Computed values

ordered Al1.5Ga0.5YN3 [P-6m2, No. 187]
functional: GAM
computed lowest direct bandgap: 1.490 eV

lanthanum yttrium bismuth telluride La2YBiTe2 [Imm2, No. 44], uniaxially strained by +2.4% along [001]
functional: HSE06 hybrid DFT
volume: 33 Å^3/atom

nickel antimonide Ni8Sb [I4/mmm, No. 139]
functional: r2SCAN meta-GGA
shear elastic modulus: 83.2 GPa
E-modulus: 219 GPa
transverse contraction ratio: 0.32
volumetric mass density: 9.55 g/cc
bulk modulus of elasticity: 200 GPa
A_U: 0.71

Sc3NiRh2 [P4/mmm]
functional: r2SCAN meta-GGA
interband part of Im ε(ω) at a photon energy of 3 eV: 7.8
interband part of Im ε(ω) at a photon energy of 5 eV: 12

titanium tantalum germanide Ti3Ta3Ge4 [Amm2, No. 38]
functional: r2SCAN meta-GGA
mean atoms-in-molecules (AIM) charge on Ti: 1.25 e
mean atoms-in-molecules (AIM) charge on Ta: 0.55 e
mean atoms-in-molecules (AIM) charge on Ge: -1.35 e

MoRh3Ga2 intermetallic [P4/mmm, No. 123]
functional: r2SCAN meta-GGA
Ga 4p orbital occupancy per atom: 2.1
centroid of the occupied Ga 4p PDOS (E_F = 0): -4.80 eV

strontium lanthanum tungsten oxide SrLa2WO7 [P2_1/c, No. 14]
functional: r2SCAN meta-GGA
highest longitudinal-optic (LO) polar mode frequency: 795 1/cm

Sb2S3 [C2/m], Mg on Sb's site, site 4i at 0.25 0 0.68
functional: HSE06 hybrid DFT
remark: further charges may be stable
(1−/1+) level relative to the valence band maximum: 0.12 eV
(1−/1+) level's depth below the conduction band minimum: 1.64 eV

Rb3NaCe2S6 [C2/m]
functional: HSE06 hybrid DFT
computed min. direct gap: 2.54 eV
computed SOC-corrected band gap: 2.39 eV

vanadium nitride V4N [Pm-3m, No. 221], +1% (110) biaxial strain
functional: r2SCAN+rVV10
volume: 12 Å^3/atom

Sr2V0.467Co0.533O4 [I4/mmm, No. 139], random solid solution
functional: r2SCAN+U
remark: One of its two starts of the spins gave no result, and may have been far lower, so its energies are only upper limits
average nearest-neighbor distance d(V–O): 1.89 Å
average nearest-neighbor distance d(Co–O): 1.99 Å

K4VP2S9 [Pna2_1, No. 33]
functional: r2SCAN+rVV10
m*_DOS (electrons): 7.5 m₀
effective density of states in the conduction band at room temperature: 5.1e+20 cm⁻³
spacing of the two lowest conduction bands in the spin channel of the CBM: 0.00 eV
spin splitting between the conduction band edges: 0.40 eV
hole effective mass m_p*: 1.0 m₀
m_dh*: 1.5 m₀

MgTiW(PO4)3 [Cc]
functional: r2SCAN+U
average on-site IFC (Mg): 98 N/m
average on-site IFC (Ti): 315 N/m
average on-site IFC (W): 525 N/m
average on-site IFC (P): 1003 N/m
average on-site IFC (O): 353 N/m

TiSi2 (111) [Fddd] on cubic TaN (100)
functional: r2SCAN+rVV10
work of separation: 1.82 J m⁻²
shortest film–substrate distance: 2.03 Å
V_CPD: 1.50 eV

Mg2PdAu4 intermetallic [I4/mmm, No. 139]
functional: r2SCAN meta-GGA
bulk resistivity times mean free path along the axis where the product is largest: 19.6 ×10⁻¹⁶ Ω m²

Cu2Al3 intermetallic [R-3m, No. 166]
functional: r2SCAN meta-GGA
unscreened intraband plasma energy: 7.11 eV
lowest of the three principal unscreened plasma energies: 5.51 eV
lowest volume plasmon energy E_p: 16.11 eV
plasmonic quality factor −ε_1/ε_2 at 633 nm: 0.77
solar absorptance α_s (opaque): 22 %
visible light transmittance of a 10 nm film: 15 %